Simulation summary

| compound | space group | case | functional | remark | theoretical band gap [eV] |
|---|---|---|---|---|---|
| Os2Sc2Hg3BaO12 | #201 | - | HSE | - | 1.5 |
| UNdBa2O6 | #12 | - | r²SCAN+U | 4f levels left out | 2.7 |
| AlSb0.364P0.636 | #216 | randomly mixed alloy | HSE | - | 1.5 |
| K3Si(NO3)F6 | P63/mmc | - | HSE | - | 5.6 |
| Cu3Ge2Si3P6 | #217 | - | r²SCAN | - | 0.7 |
| AgCd2GaTe4 | I-42m | - | HSE | - | 1.4 |
| divanadium trisulfide | #2 | - | r²SCAN | - | 0.0 |
| Mg4SeSTe2 | #82 | - | SCAN0 | - | 4.3 |
| InTi3 | #123 | - | vdW-DF3-opt1 | - | 0.0 |
| CuAgRb2Cl4 | #70 | - | r²SCAN+rVV10 | - | 2.1 |
| ScPdLaSe3 | #11 | - | HSE | - | 0.2 |
| PbCoSe2O6 | #33 | - | r²SCAN+U | - | 3.3 |
| FeZr5Sb2 | #140 | - | r²SCAN | - | 0.0 |
| NbSr2O4 | #139 | - | HSE | - | 0.0 |
| Si13CO28 | #82 | - | PBE0 | - | 8.4 |
| Bi2TeO6 | Cmce | - | HSE | - | 2.8 |